| compound | space group | functional | remark | result |
|---|---|---|---|---|
| YAg8 | I4/mmm | r²SCAN | - | cell volume V 334.8 Å³; number of atoms in the cell 18; volume per atom 18.60 Å³ |
| SrHg | Pm-3m, no. 221 | GGA-PBEsol | doubtful | cell volume V 60.93 Å³; number of atoms in the cell 2; volume per atom 30.47 Å³ |
| Cs4RbKP2 | P-6m2, no. 187 | LDA | - | cell volume V 298.2 Å³; number of formula units Z 1 |
| Rb2LiFeF6 | Fm-3m | r²SCAN | - | cell volume V 550.4 Å³; number of formula units Z 4 |
| YIrPtGe2 | P4/nmm, no. 129 | r²SCAN | - | cell volume V (10 atoms) 180.1 Å³ |
| Cu | Fm-3m | GGA-PBEsol | - | cell volume V (4 atoms) 45.04 Å³ |
| HfCd | P4/nmm, no. 129 | r²SCAN | - | cell volume V 85.16 Å³; number of formula units Z 2 |
| ScAlGe | Cmcm | r²SCAN | - | cell volume V 214.2 Å³; number of atoms in the cell 12 |
| Cs6Fe2O5 | C2/m, no. 12 | r²SCAN | - | cell volume V (26 atoms) 669.5 Å³; volume per atom 25.75 Å³ |
| HgSnS | P3m1, no. 156 | SCAN+rVV10 | - | cell volume V (Z = 1) 79.27 Å³ |
| FeNiB2 | Pmc2_1, no. 26 | GGA-PBE | - | cell volume V (8 atoms) 63.12 Å³ |
| Rb3TlTh2Se6 | C2/m | r2SCAN+rVV10 | - | cell volume V 810.0 Å³; number of formula units Z 2; volume per atom 33.75 Å³ |
| Zr2CN | C2/m, no. 12 | PET-OMAD-S (machine-learned potential) | - | cell volume V 196.0 Å³; number of atoms in the cell 16 |
| BaMg4Ge2 | P42/mnm | r²SCAN | - | cell volume V (Z = 2) 338.9 Å³ |
| YBe[BO3(OH)](OH) | P2_1, no. 4 | r2SCAN+rVV10 | - | cell volume V 164.2 Å³; number of atoms in the cell 20; volume per atom 8.210 Å³ |
| HfNbZn2 | Fm-3m | GGA-PBEsol | - | cell volume V 263.0 Å³; number of atoms in the cell 16; volume per atom 16.44 Å³ |
| CaCdC2O6 | R-3, no. 148 | LDA | - | cell volume V (hexagonal axes, 30 atoms) 337.6 Å³ |
| delafossite copper indium oxide | R-3m, no. 166 | MACE-MPA-0 (machine-learned potential) | - | cell volume V (hexagonal axes) 172.8 Å³; number of atoms in the cell 12 |
| HfTiGe2Se8 | I-4 | PET-MAD-S 1.6 (machine-learned potential) | - | cell volume V 532.8 Å³; number of formula units Z 2 |
| LuFe4Ge2 | Pnnm, no. 58 | r²SCAN | - | cell volume V (Z = 2) 205.0 Å³ |
| Ag2CdPbTe4 | I-42m, no. 121 | GGA-PBEsol | - | cell volume V (16 atoms) 537.9 Å³; volume per atom 33.62 Å³ |
| BaAg4S3 | Cmcm, no. 63 | r2SCAN+rVV10 | - | cell volume V (Z = 4) 695.0 Å³ |
| HfSnO4 | P-4m2, no. 115 | r²SCAN | - | cell volume V (6 atoms) 67.47 Å³; volume per atom 11.25 Å³ |
| Ba2SnTiO6 | Fm-3m, no. 225 | rigid-ion Morse (force field) | - | cell volume V 536.0 Å³; number of formula units Z 4 |
| gallium monophosphide | - | PBE+D3(BJ) | - | cell volume V 162.1 Å³; number of formula units Z 4 |
| B1 zinc monoxide | - | AM05 | - | cell volume V (8 atoms) 77.31 Å³; volume per atom 9.664 Å³ |
| cadmium metastannate | R32, no. 155 | SevenNet-l3i5 (machine-learned potential) | - | cell volume V (hexagonal axes) 405.9 Å³; number of atoms in the cell 30 |
| Cu2HgGeOTe3 | Cm, no. 8 | GGA-PBEsol | - | cell volume V 375.8 Å³; number of formula units Z 2; volume per atom 23.49 Å³ |
| zirconium titanate | I-4m2, no. 119 | MACE-MPA-0 (machine-learned potential) | - | cell volume V 161.0 Å³; number of atoms in the cell 12 |
| Hf2Co | I4/mcm, no. 140 | MACE-MPA-0 (machine-learned potential) | - | cell volume V 213.4 Å³; number of atoms in the cell 12 |
| Ba3Zn4 | Immm, no. 71 | r²SCAN | - | cell volume V 462.4 Å³; number of atoms in the cell 14 |
| CaBe2P2 | P-3m1 | LDA | - | cell volume V 76.26 Å³; number of atoms in the cell 5 |